Calculated properties

r²SCAN+D4 run on boron monoselenide (R3m, #160) finished: shear modulus = 38 GPa, Young's modulus = 92 GPa
r2SCAN run on ordered Zr0.5Ti0.5B2 (P6/mmm, #191) finished: shear modulus = 251 GPa, Young's modulus = 564 GPa
r2SCAN run on Ga4CuPdSr2 (Amm2, #38) finished: shear modulus = 27.8 GPa, Young's modulus = 71.8 GPa, Poisson ratio = 0.29, density = 6.07 g/cm³, hydrostatic bulk modulus = 55.3 GPa, universal anisotropy index = 0.81
r2SCAN run on Ga2Pd9Mn (P4/mmm, #123) finished: shear modulus = 45.0 GPa, Young's modulus = 124 GPa, Poisson ratio = 0.38, density = 10.8 g/cm³, hydrostatic bulk modulus = 171 GPa, universal anisotropy index = 2.3
r2SCAN run on Co3GdB2 (P6/mmm, #191) finished: shear modulus = 135 GPa, Young's modulus = 332 GPa
r2SCAN run on BaIrGa2 (P63/mmc) finished: shear modulus = 30.9 GPa, Young's modulus = 81.5 GPa, Poisson ratio = 0.32, density = 8.24 g/cm³, hydrostatic bulk modulus = 72.2 GPa, universal anisotropy index = 0.46
LDA run on Pd2ScY (Fm-3m, #225) finished: shear modulus = 28 GPa, Young's modulus = 78 GPa
r2SCAN run on Ni3Si (P63/mmc) finished: shear modulus = 78.8 GPa, Young's modulus = 213 GPa, Poisson ratio = 0.35, density = 8.13 g/cm³, hydrostatic bulk modulus = 239 GPa, universal anisotropy index = 0.93; vs lab value: Ni3Si (Pm-3m): Young's modulus = 139.3 GPa; Ni3Si (cubic, Pm-3m): density = 7.87 g/cm³ (calculated from X-ray lattice constants)
r2SCAN run on Zn2AuLa8 (C2/m, #12) finished: shear modulus = 13.6 GPa, Young's modulus = 36.4 GPa, Poisson ratio = 0.34, density = 6.94 g/cm³, hydrostatic bulk modulus = 37.2 GPa, universal anisotropy index = 0.89
r2SCAN run on Zn2AuBa2 (C2/m, #12) finished: shear modulus = 8.6 GPa, Young's modulus = 23.5 GPa, Poisson ratio = 0.36, density = 6.47 g/cm³, hydrostatic bulk modulus = 27.6 GPa, universal anisotropy index = 0.87
r2SCAN run on OsEr3 (Pnma, #62) finished: shear modulus = 34.1 GPa, Young's modulus = 88.6 GPa, Poisson ratio = 0.30, density = 11.3 g/cm³, hydrostatic bulk modulus = 73.1 GPa, universal anisotropy index = 0.26
r2SCAN run on AlZnCuNb (Pmmm, #47) finished: shear modulus = 82.8 GPa, Young's modulus = 209 GPa, Poisson ratio = 0.26, density = 7.08 g/cm³, hydrostatic bulk modulus = 146 GPa, universal anisotropy index = 0.35
r²SCAN+rVV10 run on GaSe2 (P1) finished: shear modulus = 19.5 GPa, Young's modulus = 47.2 GPa, Poisson ratio = 0.21, density = 5.08 g/cm³, hydrostatic bulk modulus = 22.9 GPa, universal anisotropy index = 3.2
r²SCAN+rVV10 run on C10H2N4O8Pb3 (C2/c) finished: shear modulus = 12.7 GPa, Young's modulus = 32.5 GPa, Poisson ratio = 0.28, density = 4.43 g/cm³, hydrostatic bulk modulus = 21.2 GPa, universal anisotropy index = 2.8
r2SCAN run on Ga4Ba3O9 (P-1, #2) finished: shear modulus = 27 GPa, Young's modulus = 72 GPa
r2SCAN run on ZnCa2N2 (I4/mmm, #139) finished: shear modulus = 48.9 GPa, Young's modulus = 124 GPa, Poisson ratio = 0.27, density = 3.61 g/cm³, hydrostatic bulk modulus = 86.5 GPa, universal anisotropy index = 1.0